Calculated properties

With r2SCAN+rVV10, we obtain for monoclinic AuHgI6Rb2 (#12) a me* (DOS) of 3.3 m_e, a conduction-band effective DOS at room temperature of 1.5e+20 cm⁻³, a gap to the next-higher conduction band in the same spin channel of 0.77 eV, a valence-band hole effective mass of 2.6 m_e, a m*_DOS,h of 2.6 m_e and an effective valence band density of states (300 K) of 1.1e+20 cm⁻³.
With r2SCAN+rVV10, we obtain for monoclinic C14H20N2O2S (#4) a me* (DOS) of 13 m_e, a conduction-band effective DOS at room temperature of 1.1e+21 cm⁻³, an energy of the next conduction band above the lowest one of 0.00 eV, a valence-band hole effective mass of 6.0 m_e, a m*_DOS,h of 4.3 m_e and an effective valence band density of states (300 K) of 2.2e+20 cm⁻³.
Calculations on triclinic GdO9Ta3 (#2) with r2SCAN yield a me* (DOS) of 0.96 m_e, a conduction-band effective DOS at room temperature of 2.4e+19 cm⁻³, a gap to the next-higher conduction band in the same spin channel of 0.02 eV, a valence-band hole effective mass of 5.2 m_e, a m*_DOS,h of 4.5 m_e and an effective valence band density of states (300 K) of 2.4e+20 cm⁻³.
With r2SCAN+rVV10, we obtain for rhombohedral Cs3NaS8U3 (#166) a me* (DOS) of 6.0 m_e, a conduction-band effective DOS at room temperature of 3.7e+20 cm⁻³, a gap to the next-higher conduction band in the same spin channel of 0.02 eV, an E_CBM(opposite spin) − E_CBM of 0.87 eV, a valence-band hole effective mass of 11 m_e and a m*_DOS,h of 8.4 m_e.
Calculations on tetragonal BeCdO2 (#122) with r2SCAN yield a me* (DOS) of 0.34 m_e, a conduction-band effective DOS at room temperature of 4.9e+18 cm⁻³, an energy of the next conduction band above the lowest one of 4.19 eV, a valence-band hole effective mass of 2.7 m_e, a m*_DOS,h of 7.3 m_e and an effective valence band density of states (300 K) of 5e+20 cm⁻³.
Calculations on Cs3NaAg2H6 (P-3m1) with r2SCAN yield a me* (DOS) of 2.7 m_e, a conduction-band effective DOS at room temperature of 1.1e+20 cm⁻³, an energy of the next conduction band above the lowest one of 0.82 eV, a valence-band hole effective mass of 1.3 m_e, a m*_DOS,h of 3.3 m_e and an effective valence band density of states (300 K) of 1.5e+20 cm⁻³.
With r2SCAN+U, we obtain for orthorhombic NiO4V (#74) a me* (DOS) of 7.5 m_e, a conduction-band effective DOS at room temperature of 5.2e+20 cm⁻³, a gap to the next-higher conduction band in the same spin channel of 0.13 eV, a valence-band hole effective mass of 1.8 m_e, a m*_DOS,h of 2.3 m_e and an effective valence band density of states (300 K) of 8.5e+19 cm⁻³.
With r2SCAN+rVV10, we obtain for rhombohedral Cl6Cu2Te (#148) a me* (DOS) of 2.4 m_e, a conduction-band effective DOS at room temperature of 9.1e+19 cm⁻³, an energy of the next conduction band above the lowest one of 0.21 eV, a valence-band hole effective mass of 8.2 m_e, a m*_DOS,h of 14 m_e and an effective valence band density of states (300 K) of 1.3e+21 cm⁻³.
Calculations on monoclinic GaO12Pu3Rb2 (#12) with r2SCAN yield a me* (DOS) of 2.9 m_e, a conduction-band effective DOS at room temperature of 1.2e+20 cm⁻³, a gap to the next-higher conduction band in the same spin channel of 0.03 eV, an E_CBM(opposite spin) − E_CBM of 0.31 eV, a valence-band hole effective mass of 20 m_e and a m*_DOS,h of 10 m_e.
Calculations on monoclinic Sb2Se6SmTl3 (#12) with r2SCAN+rVV10 yield a me* (DOS) of 0.23 m_e, a conduction-band effective DOS at room temperature of 2.7e+18 cm⁻³, an energy of the next conduction band above the lowest one of 0.78 eV, a valence-band hole effective mass of 1.1 m_e, a m*_DOS,h of 1.5 m_e and an effective valence band density of states (300 K) of 4.5e+19 cm⁻³.
Calculations on C8H9CuF8N4Sb (P4/nmm) with r2SCAN+rVV10 yield a me* (DOS) of 13 m_e, a conduction-band effective DOS at room temperature of 1.2e+21 cm⁻³, a gap to the next-higher conduction band in the same spin channel of 0.27 eV, a valence-band hole effective mass of 2.5 m_e, a m*_DOS,h of 2.7 m_e and an effective valence band density of states (300 K) of 1.1e+20 cm⁻³.
With r2SCAN+rVV10, we obtain for monoclinic At4GeLi2 (#12) a me* (DOS) of 0.27 m_e, a conduction-band effective DOS at room temperature of 3.4e+18 cm⁻³, an energy of the next conduction band above the lowest one of 0.88 eV, a valence-band hole effective mass of 0.82 m_e, a m*_DOS,h of 1.4 m_e and an effective valence band density of states (300 K) of 4.3e+19 cm⁻³.